Task: estimate the MACE-MPA-0 (machine-learned potential) result for monoclinic FeNi8Ag2 in C2/m, #12 (remark: without LO-TO splitting).
Answer: ω_max(Γ) 237 cm-1

Q: What does DFT (r2SCAN) give for Li2In in Cmcm?
A: The V/N is 18.6 Å³/atom.